PBEsol+DMFT gives a Ni-on-Co substitution in tetragonal Y₂RuCo (P4/mmm, #123) (on 1 of 8 sublattice sites) (remark: doubtful: the result may owe much to the strain of another method's geometry) a largest lasting moment of a d shell in the paramagnet of 0.657 μB.

PBEsol+DMFT predicts that monoclinic Co₂Cu₄Al (C2/m, #12) (-3% (001) biaxial strain, out-of-plane dimension fixed) has a largest lasting moment of a d shell in the paramagnet of 0.354 μB, a largest instantaneous moment of a d shell of 1.428 μB and a mass enhancement of the quasiparticles of 1.502.

PBEsol+DMFT gives orthorhombic Ti₂VMoN₂ (Imm2, #44) a largest lasting moment of a d shell in the paramagnet of 0.318 μB, a largest instantaneous moment of a d shell of 1.872 μB and a mass enhancement of the quasiparticles of 1.258.

PBEsol+DMFT predicts that Ru4Co4Au (I4/mmm) has a largest lasting moment of a d shell in the paramagnet of 0.429 μB, a largest instantaneous moment of a d shell of 1.570 μB and a mass enhancement of the quasiparticles of 1.574.

PBEsol+DMFT predicts that tetragonal WRu₃Al₂ (P4/mmm, #123) (+2% (100) biaxial strain) has a largest lasting moment of a d shell in the paramagnet of 0.055 μB, a largest instantaneous moment of a d shell of 1.486 μB and a mass enhancement of the quasiparticles of 1.095.

PBEsol+DMFT predicts that monoclinic NbW₅ (C2/m, #12) has a largest lasting moment of a d shell in the paramagnet of 0.000 μB, a largest instantaneous moment of a d shell of 1.699 μB and a mass enhancement of the quasiparticles of 1.014.

PBEsol+DMFT predicts that MnRuCl6 (C2/m) has a largest lasting moment of a d shell in the paramagnet of 4.807 μB and a largest instantaneous moment of a d shell of 4.826 μB.

PBEsol+DMFT gives triclinic MnGa₂S₂Se₂ (P1, #1) a largest lasting moment of a d shell in the paramagnet of 4.780 μB and a largest instantaneous moment of a d shell of 4.804 μB.

PBEsol+DMFT predicts that a vanadium-on-Cr substitution in cubic Cr₄AgZnS₈ (F4̄3m, #216) (V doping level: 25%) has a largest lasting moment of a d shell in the paramagnet of 3.040 μB and a largest instantaneous moment of a d shell of 3.277 μB.

PBEsol+DMFT predicts that tetragonal Ba₂MnSe₄ (I4/mmm, #139) (remark: not the ground state) has a largest lasting moment of a d shell in the paramagnet of 3.742 μB and a largest instantaneous moment of a d shell of 3.912 μB.

PBEsol+DMFT predicts that a Na-on-Nb substitution in cubic Laves phase NbCr₂ (on 1 of 8 sublattice sites) has a largest lasting moment of a d shell in the paramagnet of 0.209 μB and a largest instantaneous moment of a d shell of 2.018 μB.

PBEsol+DMFT predicts that tetragonal TiIr (sheared by +5.4% between the [001] and [100] axes) has a largest lasting moment of a d shell in the paramagnet of 0.150 μB, a largest instantaneous moment of a d shell of 1.572 μB and a mass enhancement of the quasiparticles of 1.127.

PBEsol+DMFT predicts that orthorhombic SrPdS₂O (Cmcm, #63) (fixed SrNiS₂O cell) has a largest lasting moment of a d shell in the paramagnet of 0.121 μB, a largest instantaneous moment of a d shell of 0.951 μB and a mass enhancement of the quasiparticles of 1.093.

PBEsol+DMFT predicts that tetragonal Fe₅S₄ (I4/m, #87) has a largest lasting moment of a d shell in the paramagnet of 0.726 μB, a largest instantaneous moment of a d shell of 1.859 μB and a mass enhancement of the quasiparticles of 1.952.

PBEsol+DMFT gives a (110)-oriented surface of tetragonal Hf₅Co₄Zn (P4/mmm, #123) (film 4.4 angstroms in thickness) a largest lasting moment of a d shell in the paramagnet of 0.111 μB, a largest instantaneous moment of a d shell of 1.436 μB and a mass enhancement of the quasiparticles of 1.131.

PBEsol+DMFT predicts that tetragonal IrCo₂Ni₂ (P4/n, #85) has a largest lasting moment of a d shell in the paramagnet of 0.772 μB, a largest instantaneous moment of a d shell of 1.639 μB and a mass enhancement of the quasiparticles of 1.956.

PBEsol+DMFT predicts that a (110)-oriented surface of cubic Sc₂IrCo (Fm3̄m, #225) (film 8.9 angstroms in thickness) has a largest lasting moment of a d shell in the paramagnet of 0.596 μB, a largest instantaneous moment of a d shell of 1.497 μB and a mass enhancement of the quasiparticles of 1.553.

PBEsol+DMFT gives tetragonal Co₄NiAl₃ (P4mm, #99) a largest lasting moment of a d shell in the paramagnet of 1.163 μB, a largest instantaneous moment of a d shell of 1.714 μB and a mass enhancement of the quasiparticles of 2.982.

PBEsol+DMFT predicts that orthorhombic CuCo₃Ni₂ (Amm2, #38) has a largest lasting moment of a d shell in the paramagnet of 1.024 μB, a largest instantaneous moment of a d shell of 1.648 μB and a mass enhancement of the quasiparticles of 2.450.

PBEsol+DMFT gives tetragonal HgHf₂Ti (P4/mmm, #123) a largest lasting moment of a d shell in the paramagnet of 0.091 μB, a largest instantaneous moment of a d shell of 1.631 μB and a mass enhancement of the quasiparticles of 1.041.

PBEsol+DMFT predicts that rhombohedral Ti₃Cu₃S₈ (R3̄m, #166) has a largest lasting moment of a d shell in the paramagnet of 0.045 μB and a largest instantaneous moment of a d shell of 1.456 μB.

PBEsol+DMFT gives NiPd3 (Cmmm) (on the lattice of PtPd3) a largest lasting moment of a d shell in the paramagnet of 0.903 μB and a largest instantaneous moment of a d shell of 1.048 μB.

PBEsol+DMFT predicts that tetragonal CaNbP (P4/nmm, #129) has a largest lasting moment of a d shell in the paramagnet of 0.099 μB, a largest instantaneous moment of a d shell of 1.712 μB and a mass enhancement of the quasiparticles of 1.054.

PBEsol+DMFT gives Mn3Si (Fm-3m) a largest lasting moment of a d shell in the paramagnet of 2.227 μB and a largest instantaneous moment of a d shell of 2.700 μB.

PBEsol+DMFT gives cubic NbCr₃C₄ (Pm3̄m, #221) a largest lasting moment of a d shell in the paramagnet of 1.151 μB, a largest instantaneous moment of a d shell of 2.201 μB and a mass enhancement of the quasiparticles of 2.431.

PBEsol+DMFT predicts that monoclinic FeCo₃Pt₃ (Cm, #8) has a largest lasting moment of a d shell in the paramagnet of 2.428 μB and a largest instantaneous moment of a d shell of 2.724 μB.

PBEsol+DMFT gives TiSnPtSe6 (P312) (at 8 GPa) a largest lasting moment of a d shell in the paramagnet of 0.137 μB, a largest instantaneous moment of a d shell of 1.442 μB and a mass enhancement of the quasiparticles of 1.118.

PBEsol+DMFT gives monoclinic VSnS₂Se₂ (Pm, #6) a largest lasting moment of a d shell in the paramagnet of 0.910 μB and a largest instantaneous moment of a d shell of 1.978 μB.

PBEsol+DMFT predicts that monoclinic Cd₂MnI₅Cl (Cm, #8) (uniaxial [100] strain of +3%, laterally clamped) has a largest lasting moment of a d shell in the paramagnet of 4.873 μB and a largest instantaneous moment of a d shell of 4.886 μB.

PBEsol+DMFT predicts that a Ni-on-Sn substitution in rutile SnO₂ (on 1 of 8 sublattice sites) has a largest lasting moment of a d shell in the paramagnet of 0.067 μB and a largest instantaneous moment of a d shell of 1.192 μB.

PBEsol+DMFT gives tetragonal CaPd₂P₂ (P4/mmm, #123) a largest lasting moment of a d shell in the paramagnet of 0.030 μB, a largest instantaneous moment of a d shell of 0.693 μB and a mass enhancement of the quasiparticles of 1.019.

PBEsol+DMFT gives γ-MnS (remark: not the ground state) a largest lasting moment of a d shell in the paramagnet of 4.459 μB and a largest instantaneous moment of a d shell of 4.508 μB.